Calculated properties

When AuPt$_4$Zn$_5$ in P4/mmm is calculated with DFT-r2SCAN, the permittivity at 633 nm (ε1) is -8.3 and the permittivity at 633 nm (ε2) is 12.
We ran PBEsol+D3 on Cd2BiSbO6 in R-3 and found that its volume is 13.8 Å³/atom.
We ran DFT-r2SCAN on AlAu$_2$Pd$_2$ in I4/mmm and found that its shear modulus is 39.2 GPa, its Young's modulus is 109 GPa, its Poisson ratio is 0.39, its density is 13.5 g/cm³, its hydrostatic bulk modulus is 163 GPa and its universal anisotropy index is 0.78.
We ran r²SCAN+rVV10 on Ag$_3$STe$_2$ in Cmcm and found that its interband ε2 (0.5 eV) is 21, its interband ε2 (0.75 eV) is 14, its interband ε2 (1 eV) is 4.4, its interband ε2 (1.25 eV) is 4.8, its interband ε2 (1.5 eV) is 5.5 and its interband ε2 (2 eV) is 5.4.
We ran DFT-r2SCAN on Ag$_2$In$_2$SSe$_4$Zn in Cm and found that its bulk modulus is 54 GPa.
When AuBrCs2 in R3m (constrained to the Cs2AuI lattice) is calculated with DFT-HSE06, the mean distance to the nearest neighbour is 3.808 Å and the mean distance from the Br site to its 6 nearest neighbours is 3.804 Å.
We ran WC on Al2B2P3Sb in R3m and found that its calculated band gap is 0.55 eV.
We ran DFT-r2SCAN on Al$_2$Rh$_3$Sc in P4/mmm and found that its reflectance (450 nm) is 40 %, its reflectance (550 nm) is 46 %, its reflectance (633 nm) is 49 % and its reflectance (650 nm) is 50 %.
When Ni2ScGe2 in I4/mmm is calculated with AM05, the volume is 14.7 Å³/atom.
When the (001) surface of Sr2YNbO6 in P21/c is calculated with DFT-r2SCAN, the surface energy is 1.15 J/m2.
We ran DFT-r2SCAN on CoMn5S8 in F-43m and found that its reflectance (450 nm) is 29 %, its reflectance (550 nm) is 33 %, its reflectance (633 nm) is 33 % and its reflectance (650 nm) is 32 %.
When Ga$_8$MgNi$_4$ in I4/mmm is calculated with DFT-r2SCAN, the states at the Fermi level is 0.37 per eV per atom.
We ran DFT-r2SCAN on Ba$_2$Ga$_3$InPd$_4$ in P$\bar{4}$m2 and found that its electrons per atom (filled shells, In 5p) is 2.0, its band centre from the Fermi level (filled shells, In 5p) is -2.92 eV, its electrons per atom (filled shells, Ga 4s) is 1.4, its band centre from the Fermi level (filled shells, Ga 4s) is -6.19 eV, its electrons per atom (filled shells, Ga 4p) is 2.2 and its band centre from the Fermi level (filled shells, Ga 4p) is -2.51 eV.
When the $\mathrm{O_{Bi}}$ defect in Au$_3$Bi$_4$Y$_3$ in I$\bar{4}$3d (in the growth that favours it most) is calculated with r²SCAN+rVV10 with HSE06 band edges (remark: further charges may be stable), the formation energy with Fermi level at valence band top (charge +1) is 3.61 eV, the formation energy with Fermi level at valence band top (charge 0) is 3.92 eV, the formation energy with Fermi level at valence band top (charge -1) is 4.10 eV, the formation energy with Fermi level at valence band top (charge -2) is 4.67 eV and the formation energy with Fermi level at valence band top (charge -3) is 5.32 eV.
When NiPdPtTa in I$\bar{4}$m2 is calculated with DFT-r2SCAN, the interband ε2 (0.5 eV) is 1.4, the interband ε2 (0.75 eV) is 15, the interband ε2 (1 eV) is 21, the interband ε2 (1.25 eV) is 27, the interband ε2 (1.5 eV) is 23 and the interband ε2 (2 eV) is 28.
When As$_2$BaRh$_4$ in P4$_2$/mnm is calculated with DFT-r2SCAN, the mean Bader charge (Ba) is 1.21 e, the mean Bader charge (Rh) is -0.18 e and the mean Bader charge (As) is -0.24 e.
When C$_{30}$H$_{28}$S$_2$ in P$\bar{1}$ is calculated with r²SCAN+rVV10, the hole mass (at 17° from the normal to the ac plane) is 1.1 m_e and the hole mass (at 17° from a) is 8.5 m_e.
We ran DFT-HSE06 on the $\mathrm{Nb_{Sn}}$ defect in 2H-tin(IV) sulfide and found that its transition level above valence band (+1/0) is 1.11 eV and its transition level below conduction band (+1/0) is 1.21 eV.
We ran DFT-r2SCAN on AuFe$_2$MnN in P4/mmm and found that its field gradient Vzz (Mn) is -3.13 ×10²¹ V/m², its field gradient's asymmetry (Mn) is 0.00, its quadrupole coupling size (Mn) is 24.9 MHz, its highest NQR line (Mn) is 7.48 MHz and its field gradient Vzz (Fe) is -2.07 ×10²¹ V/m².
When PtV$_8$ in I4/mmm is calculated with PET-OMat-S (machine-learned potential) (remark: without LO-TO splitting), the highest zone-center phonon is 320 cm-1.
When MgMnSe$_2$ in P$\bar{4}$m2 is calculated with DFT-r2SCAN, the bulk modulus is 51 GPa.
We ran HSEsol on a neutral Sn vacancy (site 4 of 4) in Sn4GeSi7 in Cm (36-atom cell) and found that its density of states within about 0.4 eV of the Fermi level is 0.067 states/eV per atom.
When the Yb 4d core level of Fe$_4$Sb$_{12}$Yb in Im$\bar{3}$ (reference: fcc ytterbium, in space group 225) is calculated with DFT-r2SCAN, the binding energy shift is 0.26 eV, the initial state part of the shift is -0.03 eV and the screening part of the shift is 0.29 eV.
We ran HSE06+SOC on holes in LiNaSe in Pnma and found that its Seebeck coefficient at 900 K (doping 1e+18 per cm³) is 721 μV/K, its Seebeck coefficient at 900 K (doping 1e+19 per cm³) is 523 μV/K, its Seebeck coefficient at 900 K (doping 1e+20 per cm³) is 328 μV/K and its Seebeck coefficient at 900 K (doping 1e+21 per cm³) is 152 μV/K.
We ran DFT-r2SCAN on SrSc2S3 in P-3m1 and found that its plasma frequency is 3.17 eV, its rms Fermi velocity is 4.44 ×10⁵ m/s, its resistivity times mean free path is 24.6 ×10⁻¹⁶ Ω m², its lowest plasma frequency is 1.44 eV, its highest plasma frequency is 3.75 eV and its resistivity times mean free path along best axis is 17.9 ×10⁻¹⁶ Ω m².
When SrC2-II in C2/c is calculated with DFT-r2SCAN, the calculated band gap is 2.54 eV.
When Ag$_2$CdF$_6$Pd in C2/m is calculated with DFT-r2SCAN, the field gradient Vzz (Ag) is -7.91 ×10²¹ V/m², the field gradient's asymmetry (Ag) is 0.14, the field gradient Vzz (Cd) is -10.9 ×10²¹ V/m² and the field gradient's asymmetry (Cd) is 0.71.
We ran DFT-r2SCAN on pyrochlore Lu2Ti2O7 in Fd-3m and found that its quadrupole coupling size (Ti) is 30.5 MHz and its highest NQR line (Ti) is 6.54 MHz.
When F$_6$H$_8$N$_2$Sn in P$\bar{3}$m1 is calculated with r²SCAN+rVV10, the calculated least direct gap is 6.32 eV and the calculated band gap with spin-orbit coupling is 6.32 eV.
When cobalt mononitride (CoN) in F$\bar{4}$3m is calculated with DFT-r2SCAN, the largest spin moment within a sphere is 1.12 μB.
When Au$_8$Ga$_2$Sc in C2/m is calculated with DFT-r2SCAN, the formation energy is -0.29 eV/atom.
When Ni$_2$O$_4$Zn in I4$_1$/a (at 300 K) is calculated with r²SCAN+U, the median free path (heat carriers) is 100 nm, the median speed (heat carriers) is 3.6 km/s and the median lifetime (heat carriers) is 24 ps.